Pu2Br3F in C2/m by r²SCAN+U => E_above_hull 22 meV atom⁻¹, crystal density 7.16 g/cm^3
Ca5Te4S in Immm by r²SCAN+rVV10 => C44 22.4 GPa, C55 42.9 GPa, C66 22.9 GPa
TaRu$_{7}$ in P-6m2, dilute solid solution of manganese by r²SCAN (remark: it replaces Ta; with a chemical potential of -1.07 eV for the replaced atom) => dissolution energy from the elemental solute -0.13 eV
AlTe in Fm-3m by OFR2 => D(E) averaged from about 0.2 eV below to about 0.2 eV above E$_{F}$ 0.447 states/eV per atom, Fermi velocity averaged over the Fermi surface 9.620 10⁵ m/s
Ba$_{2}$GaSbN in P2$_{1}$/m, Sb-121 Mossbauer data by r²SCAN+rVV10 => Sb isomer shift relative to InSb 0.64 mm/s, e²qQ for Sb 8.18 mm/s, V$_{zz}$(Sb) -18.7 ×10²¹ V/m², EFG asymmetry parameter η at the Sb site 0.63
dolomite-type CdMgC2O6 in R-3 by HSEsol => computed lowest direct bandgap 6.542 eV
NaSbF$_{6}$ in Fm-3m by r²SCAN => crystal density 2.99 g/cm^3, formation energy with respect to competing phases 7 meV atom⁻¹, cohesive energy of the solid 3.84 eV atom⁻¹
InBi (001) [P4/nmm]/YNi$_{2}$ (100) [Fd-3m] by r²SCAN+rVV10 => ideal work of separation (W$_{sep}$) 2.19 J m⁻², shortest nearest-neighbor distance across the interface 2.65 angstrom, contact potential 1.67 eV
LaAgTe$_{2}$ in P2$_{1}$/c by r²SCAN+rVV10 and r²SCAN => average LO phonon energy 18 meV
ordered Mg$_{0.5}$Hg$_{0.5}$PbP$_{2}$ in I-4 by PBEsol+D3 => min. optical phonon freq. at Γ (imag. as negative) 42.92 cm^-1
Cs$_{2}$KRhF$_{6}$ in Fm-3m by r²SCAN (remark: without LO-TO splitting) => ω$_{max}$(Γ) 536 cm^-1
CrO2 in Pnma by r²SCAN => computed E$_{gap}$ 0.0 eV